Formula & Space group & Case & Functional & Result \\
\hline
PdY$_{5}$Te$_{4}$(110) surface & I4/m & 13.4 Å slab & DFT (r2SCAN) & average nearest-neighbor distance 2.890 Å; height difference between the highest and lowest nuclei in the film 12.53 Å; minimum nearest-neighbour distance 2.584 Å \\
BeHgS2 & P-4m2 & -1.5% uniaxial strain along [001] & vdW-DF3-opt2 & E(ε) − E(0) 0.917 meV atom⁻¹; σ$_{uniaxial}$ (tensile > 0) -0.960 GPa \\
Zn$_{2}$InTi$_{3}$ & P4/mmm & - & DFT (PBEsol) & calculated E$_{g}$ 0.00 eV \\
Ga$_{2}$Nb$_{3}$C & P4$_{1}$32 & - & DFT (r2SCAN) & magnitude of C$_{Q}$(Ga) 22.0 MHz; highest NQR transition frequency for Ga 11.0 MHz; EFG V$_{zz}$ (C) -0.90 ×10²¹ V/m²; η of the EFG at C 0.00 \\
CoMgTeO$_{6}$ & P-31c & - & r2SCAN+U & specific heat capacity at constant volume c$_{V}$ (T = 298 K) 0.516 kJ/(kg K) \\
Al$_{2}$Pt$_{2}$PdLa & P-3m1 & - & DFT (r2SCAN) & closest Pt–Al contact distance 2.53 Å; closest Pd–Al contact distance 2.69 Å; closest La–Pt contact distance 3.18 Å \\
Sn$_{3}$Pt$_{4}$ScBa$_{2}$ & P-4m2 & - & DFT (r2SCAN) & intraband plasma frequency 3.32 eV; Fermi-surface rms average of v$_{F}$ 4.71 ×10⁵ m/s; product of electrical resistivity ρ and carrier mean free path λ 22.1 ×10⁻¹⁶ Ω m²; lowest Drude plasma frequency 2.12 eV; maximum plasma frequency 3.78 eV; figure of merit ρλ along the optimal transport axis 17.3 ×10⁻¹⁶ Ω m² \\
Ta$_{3}$Si$_{4}$ & I4/mmm & - & DFT-LDA & density of states within about 0.4 eV of the Fermi energy 0.441 states/eV per atom \\